According to DFT-r2SCAN, LiTiF5 (space group C2/c) has a main component Vzz of the EFG tensor at Li of -0.11 ×10²¹ V/m², an asymmetry parameter of the electric field gradient at Li of 0.38, an unsigned quadrupole coupling constant (QCC) of Li of 0.106 MHz, a position of the highest-frequency peak in the lithium NQR spectrum of 0.054 MHz, a main component Vzz of the EFG tensor at Ti of 8.25 ×10²¹ V/m² and an asymmetry parameter of the electric field gradient at Ti of 0.08.

At the DFT-PBEsol level, Al5Ga (space group Cmmm, #65) shows a volume per atom of 16.3 A^3/atom.

At the r²SCAN+rVV10 level, K3InPu2S6 (space group C2/m) shows a formation energy of -1.67 eV/atom.

At the r²SCAN with spin–orbit coupling level, free holes in rock-salt PbTe (remark: The undoped crystal's own electrons and holes change the coefficient by 10 μV/K or more up to 10¹⁸ per cm³ at 300 K, up to 10¹⁹ at 600 K and up to 10²⁰ at 900 K, and the second set's often at heavier doping and lower temperature too. Those values hang on the gap, and on giving electrons and holes the same relaxation time. r2SCAN usually makes a gap too narrow. HSE06 gives these bands a gap of 0.19 eV) shows a Seebeck coefficient at 900 K and a carrier concentration of 1e+18 cm⁻³ of 7 μV K⁻¹, a Seebeck coefficient at 900 K and a carrier concentration of 1e+19 cm⁻³ of 81 μV K⁻¹, a Seebeck coefficient at 900 K and a carrier concentration of 1e+20 cm⁻³ of 268 μV K⁻¹ and a Seebeck coefficient at 900 K and a carrier concentration of 1e+21 cm⁻³ of 147 μV K⁻¹.

According to DFT-r2SCAN, BaMgZn2Al2 (space group P-3m1, #164) has an unscreened Drude plasma energy of 4.41 eV, a smallest principal Drude plasma energy ħω_p of 3.77 eV, an energy of the lowest-lying plasmon of 10.81 eV, an opaque-surface solar absorptance α_sol of 39 %, a T_vis of a 10 nm film of 14 % and a width of the hyperbolic region of 0.00 eV.

According to DFT-r2SCAN, Cu3Si (space group I4/mmm) has an intraband plasma frequency of 7.19 eV, a root-mean-square Fermi velocity of 9.49 ×10⁵ m/s, a product of resistivity and mean free path of 9.66 ×10⁻¹⁶ Ω m², a smallest intraband plasma frequency of 6.62 eV, a highest plasma frequency ωp in any direction of 7.46 eV and a product of resistivity and electron mean free path along the most favourable axis of 9.24 ×10⁻¹⁶ Ω m².

At the DFT-r2SCAN level, Ba4Nb2O9 (space group P63/m) shows a Nb–O nearest-neighbor distance of 1.89 angstrom and a Ba–O nearest-neighbor distance of 2.63 angstrom.

According to DFT-r2SCAN, SrAg(SO4)2 (space group P-1, #2) (for T = 300 K) has a frequency ω at which the normalized cumulative κL of 100 nm grains reaches 50% of 59 1/cm and a frequency ω at which the normalized cumulative κL of 100 nm grains reaches 90% of 179 1/cm.

According to r²SCANh, La8Ag7CuO16 (space group P-1, #2) has a calculated E_gap of 3.67 eV.

According to DFT-HSE06, a substitutional gold impurity at the nickel site in NiHfP2 (space group P4/nmm, #129) (sublattice concentration 1/8) has a substitution energy of 2.46 eV.

According to HSE06+D3, L12 LiAl3 has a lattice parameter a of 3.940 angstrom. Measurements on LiAl3 (Pm-3m) find a = 4.01 Å (δ' (L1_2), precipitate in Al-Li alloys).

At the DFT-r2SCAN level, AgSe (space group C2/c) shows a main component Vzz of the EFG tensor at Ag of -8.22 ×10²¹ V/m², an asymmetry parameter of the electric field gradient at Ag of 0.82, a main component Vzz of the EFG tensor at Se of 12.3 ×10²¹ V/m² and an asymmetry parameter of the electric field gradient at Se of 0.18.